| formula | space group | method | remark | result |
|---|---|---|---|---|
| V5CrPd2 | P-4m2 | DFT-r2SCAN | doubtful: the cells may be in different spin or electronic states, so their differences needn't come from the stated change | unit cell volume 110.2 Å³; number of formula units Z 1; volume per atom 13.78 Å³ |
| triclinic Ni7Co2O10 | P-1, No. 2 | r2SCAN+U | - | volume of the unit cell 175.9 Å³; number of formula units Z 1; volume per atom 9.260 Å³ |
| cubic NbZn2 | Fd-3m, No. 227 | PET-MAD-S 1.6 (machine-learned potential) | - | unit cell volume (24 atoms) 355.1 Å³ |
| ZnGa2Se4 | P-42c | DFT-r2SCAN | - | volume of the unit cell 338.8 Å³; number of formula units Z 2; volume per atom 24.20 Å³ |